hexagonal VU3Sb5 (P63/mcm, #193) by r2SCAN → size of the spin moment per uranium atom with spin-orbit interaction included 2.30 μB, size of the spin moment per vanadium atom with spin-orbit interaction included 2.27 μB, net μ_spin (SOC) 9.53 μB per formula unit
monoclinic PuAcLiO5 (C2/c, #15) by r2SCAN → size of the spin moment per plutonium atom with spin-orbit interaction included 1.79 μB
PaBr4 (I41/amd) by r²SCAN+rVV10 → size of the spin moment per protactinium atom with spin-orbit interaction included 0.88 μB
monoclinic U2C2S (C2/c, #15) by r2SCAN → size of the spin moment per uranium atom with spin-orbit interaction included 1.54 μB
Li2Cu2PaTe4 (C2/m) by r²SCAN+rVV10 → size of the spin moment per protactinium atom with spin-orbit interaction included 0.76 μB
monoclinic UTl2S2F2 (C2/m, #12) by r²SCAN+rVV10 → size of the spin moment per uranium atom with spin-orbit interaction included 1.43 μB, net μ_spin (SOC) 1.86 μB per formula unit
cubic HfMnF6 (Fm-3m, #225) by r²SCAN+U → size of the spin moment per manganese atom with spin-orbit interaction included 4.28 μB
Sr2MgSbO6 (R-3) by r2SCAN → size of the spin moment per oxygen atom with spin-orbit interaction included 0.16 μB, net μ_spin (SOC) 1.00 μB per formula unit